crystal, space group, theory, result
trigonal Na2CdTeS, P3m1, r2SCAN+rVV10, rms vibrational amplitude of sodium along a single axis at T = 298 K 0.155 angstrom; rms vibrational amplitude of cadmium along a single axis at T = 298 K 0.132 angstrom; rms vibrational amplitude of tellurium along a single axis at T = 298 K 0.121 angstrom; rms vibrational amplitude of sulfur along a single axis at T = 298 K 0.123 angstrom
tetragonal HfTi2Ni4Sb4, I-42m, r2SCAN meta-GGA, rms vibrational amplitude of hafnium along a single axis at T = 298 K 0.061 angstrom; rms vibrational amplitude of titanium along a single axis at T = 298 K 0.068 angstrom; rms vibrational amplitude of nickel along a single axis at T = 298 K 0.070 angstrom; rms vibrational amplitude of antimony along a single axis at T = 298 K 0.068 angstrom
ZnTe6O13, R-3, r2SCAN meta-GGA, rms vibrational amplitude of zinc along a single axis at T = 298 K 0.098 angstrom; rms vibrational amplitude of tellurium along a single axis at T = 298 K 0.092 angstrom; rms vibrational amplitude of oxygen along a single axis at T = 298 K 0.109 angstrom
tetragonal Ba3In2O6, I4/mmm, r2SCAN meta-GGA, rms vibrational amplitude of barium along a single axis at T = 298 K 0.089 angstrom; rms vibrational amplitude of indium along a single axis at T = 298 K 0.071 angstrom; rms vibrational amplitude of oxygen along a single axis at T = 298 K 0.117 angstrom
rhombohedral AuGaS2, R-3m, r2SCAN meta-GGA, rms vibrational amplitude of gold along a single axis at T = 298 K 0.134 angstrom; rms vibrational amplitude of gallium along a single axis at T = 298 K 0.103 angstrom; rms vibrational amplitude of sulfur along a single axis at T = 298 K 0.091 angstrom
orthorhombic BaCoOS, Cmcm, r2SCAN meta-GGA, rms vibrational amplitude of barium along a single axis at T = 298 K 0.092 angstrom; rms vibrational amplitude of cobalt along a single axis at T = 298 K 0.085 angstrom; rms vibrational amplitude of oxygen along a single axis at T = 298 K 0.112 angstrom; rms vibrational amplitude of sulfur along a single axis at T = 298 K 0.091 angstrom
tetragonal ScFe4P2, P4_2/mnm, r2SCAN meta-GGA, rms vibrational amplitude of scandium along a single axis at T = 298 K 0.080 angstrom; rms vibrational amplitude of iron along a single axis at T = 298 K 0.083 angstrom; rms vibrational amplitude of phosphorus along a single axis at T = 298 K 0.082 angstrom
CaZrO3, R3c, r2SCAN meta-GGA, rms vibrational amplitude of calcium along a single axis at T = 298 K 0.080 angstrom; rms vibrational amplitude of zirconium along a single axis at T = 298 K 0.059 angstrom; rms vibrational amplitude of oxygen along a single axis at T = 298 K 0.081 angstrom
BaZn3(BO3)2F2, P-3, r2SCAN meta-GGA, rms vibrational amplitude of barium along a single axis at T = 298 K 0.097 angstrom; rms vibrational amplitude of zinc along a single axis at T = 298 K 0.084 angstrom; rms vibrational amplitude of boron along a single axis at T = 298 K 0.078 angstrom; rms vibrational amplitude of oxygen along a single axis at T = 298 K 0.091 angstrom; rms vibrational amplitude of fluorine along a single axis at T = 298 K 0.117 angstrom
hexagonal MgCrN2, P6_3/mmc, r2SCAN meta-GGA, rms vibrational amplitude of magnesium along a single axis at T = 298 K 0.058 angstrom; rms vibrational amplitude of chromium along a single axis at T = 298 K 0.044 angstrom; rms vibrational amplitude of nitrogen along a single axis at T = 298 K 0.055 angstrom
tetragonal Sr2BiNiO6, I4/m, r2SCAN+U, rms vibrational amplitude of strontium along a single axis at T = 298 K 0.086 angstrom; rms vibrational amplitude of bismuth along a single axis at T = 298 K 0.058 angstrom; rms vibrational amplitude of nickel along a single axis at T = 298 K 0.062 angstrom; rms vibrational amplitude of oxygen along a single axis at T = 298 K 0.096 angstrom
orthorhombic AgScSnSe4, Imma, r2SCAN+rVV10, rms vibrational amplitude of silver along a single axis at T = 298 K 0.148 angstrom; rms vibrational amplitude of scandium along a single axis at T = 298 K 0.129 angstrom; rms vibrational amplitude of tin along a single axis at T = 298 K 0.118 angstrom; rms vibrational amplitude of selenium along a single axis at T = 298 K 0.115 angstrom
double perovskite Ca2CoReO6, -, r2SCAN+U, rms vibrational amplitude of calcium along a single axis at T = 298 K 0.085 angstrom; rms vibrational amplitude of cobalt along a single axis at T = 298 K 0.070 angstrom; rms vibrational amplitude of rhenium along a single axis at T = 298 K 0.057 angstrom; rms vibrational amplitude of oxygen along a single axis at T = 298 K 0.083 angstrom
orthorhombic CdSO4, Cmcm, r2SCAN meta-GGA, rms vibrational amplitude of cadmium along a single axis at T = 298 K 0.108 angstrom; rms vibrational amplitude of sulfur along a single axis at T = 298 K 0.089 angstrom; rms vibrational amplitude of oxygen along a single axis at T = 298 K 0.122 angstrom
monoclinic Mo3Al8, C2/m, r2SCAN meta-GGA, rms vibrational amplitude of molybdenum along a single axis at T = 298 K 0.051 angstrom; rms vibrational amplitude of aluminum along a single axis at T = 298 K 0.071 angstrom
monoclinic Al4GeO8, C2/m, r2SCAN meta-GGA, rms vibrational amplitude of aluminum along a single axis at T = 298 K 0.057 angstrom; rms vibrational amplitude of germanium along a single axis at T = 298 K 0.053 angstrom; rms vibrational amplitude of oxygen along a single axis at T = 298 K 0.065 angstrom
uklonskovite (NaMg(SO4)F·2H2O), -, r2SCAN meta-GGA, rms vibrational amplitude of sodium along a single axis at T = 298 K 0.145 angstrom; rms vibrational amplitude of magnesium along a single axis at T = 298 K 0.093 angstrom; rms vibrational amplitude of hydrogen along a single axis at T = 298 K 0.171 angstrom; rms vibrational amplitude of sulfur along a single axis at T = 298 K 0.092 angstrom; rms vibrational amplitude of oxygen along a single axis at T = 298 K 0.123 angstrom; rms vibrational amplitude of fluorine along a single axis at T = 298 K 0.109 angstrom
NaLi2PO4, Pnma, r2SCAN meta-GGA, rms vibrational amplitude of sodium along a single axis at T = 298 K 0.126 angstrom; rms vibrational amplitude of lithium along a single axis at T = 298 K 0.107 angstrom; rms vibrational amplitude of phosphorus along a single axis at T = 298 K 0.073 angstrom; rms vibrational amplitude of oxygen along a single axis at T = 298 K 0.095 angstrom
orthorhombic Ba3SiS5, Pnma, r2SCAN+rVV10, rms vibrational amplitude of barium along a single axis at T = 298 K 0.106 angstrom; rms vibrational amplitude of silicon along a single axis at T = 298 K 0.088 angstrom; rms vibrational amplitude of sulfur along a single axis at T = 298 K 0.110 angstrom
tetragonal Ga2Te3, I4_1md, r2SCAN+rVV10, rms vibrational amplitude of gallium along a single axis at T = 298 K 0.136 angstrom; rms vibrational amplitude of tellurium along a single axis at T = 298 K 0.155 angstrom
rhombohedral AlCmO3, R-3c, r2SCAN meta-GGA, rms vibrational amplitude of aluminum along a single axis at T = 298 K 0.057 angstrom; one-dimensional rms displacement of Cm at 298 K 0.068 angstrom; rms vibrational amplitude of oxygen along a single axis at T = 298 K 0.078 angstrom
BaAg2ZnF8, P-1, r2SCAN meta-GGA, rms vibrational amplitude of silver along a single axis at T = 298 K 0.114 angstrom; rms vibrational amplitude of barium along a single axis at T = 298 K 0.111 angstrom; rms vibrational amplitude of zinc along a single axis at T = 298 K 0.104 angstrom; rms vibrational amplitude of fluorine along a single axis at T = 298 K 0.138 angstrom
monoclinic CuNb3O8, P2_1/c, r2SCAN meta-GGA, rms vibrational amplitude of copper along a single axis at T = 298 K 0.112 angstrom; rms vibrational amplitude of niobium along a single axis at T = 298 K 0.069 angstrom; rms vibrational amplitude of oxygen along a single axis at T = 298 K 0.083 angstrom
SrCu2O2, I41/amd, r2SCAN meta-GGA, rms vibrational amplitude of strontium along a single axis at T = 298 K 0.097 angstrom; rms vibrational amplitude of copper along a single axis at T = 298 K 0.116 angstrom; rms vibrational amplitude of oxygen along a single axis at T = 298 K 0.113 angstrom
MnSO4, Pmn21, r2SCAN+U, rms vibrational amplitude of manganese along a single axis at T = 298 K 0.100 angstrom; rms vibrational amplitude of sulfur along a single axis at T = 298 K 0.083 angstrom; rms vibrational amplitude of oxygen along a single axis at T = 298 K 0.107 angstrom
NaHoP2O7, P21/c, r2SCAN meta-GGA, rms vibrational amplitude of sodium along a single axis at T = 298 K 0.131 angstrom; rms vibrational amplitude of holmium along a single axis at T = 298 K 0.083 angstrom; rms vibrational amplitude of phosphorus along a single axis at T = 298 K 0.083 angstrom; rms vibrational amplitude of oxygen along a single axis at T = 298 K 0.114 angstrom
monoclinic Tl2Au2P2Se6, C2/m, r2SCAN+rVV10, rms vibrational amplitude of thallium along a single axis at T = 298 K 0.205 angstrom; rms vibrational amplitude of gold along a single axis at T = 298 K 0.154 angstrom; rms vibrational amplitude of phosphorus along a single axis at T = 298 K 0.123 angstrom; rms vibrational amplitude of selenium along a single axis at T = 298 K 0.168 angstrom
cubic SmTl, Pm-3m, r2SCAN meta-GGA, rms vibrational amplitude of samarium along a single axis at T = 298 K 0.119 angstrom; rms vibrational amplitude of thallium along a single axis at T = 298 K 0.132 angstrom
tetragonal CaCuF4, I4/mcm, r2SCAN meta-GGA, rms vibrational amplitude of calcium along a single axis at T = 298 K 0.083 angstrom; rms vibrational amplitude of copper along a single axis at T = 298 K 0.088 angstrom; rms vibrational amplitude of fluorine along a single axis at T = 298 K 0.108 angstrom
Ba2InSbO, P21/m, r2SCAN+rVV10, rms vibrational amplitude of barium along a single axis at T = 298 K 0.113 angstrom; rms vibrational amplitude of indium along a single axis at T = 298 K 0.112 angstrom; rms vibrational amplitude of antimony along a single axis at T = 298 K 0.111 angstrom; rms vibrational amplitude of oxygen along a single axis at T = 298 K 0.116 angstrom
orthorhombic YWN3, Cmcm, r2SCAN meta-GGA, rms vibrational amplitude of yttrium along a single axis at T = 298 K 0.068 angstrom; rms vibrational amplitude of tungsten along a single axis at T = 298 K 0.058 angstrom; rms vibrational amplitude of nitrogen along a single axis at T = 298 K 0.077 angstrom
LiBaBO3, P21/c, r2SCAN meta-GGA, rms vibrational amplitude of lithium along a single axis at T = 298 K 0.114 angstrom; rms vibrational amplitude of barium along a single axis at T = 298 K 0.086 angstrom; rms vibrational amplitude of boron along a single axis at T = 298 K 0.084 angstrom; rms vibrational amplitude of oxygen along a single axis at T = 298 K 0.104 angstrom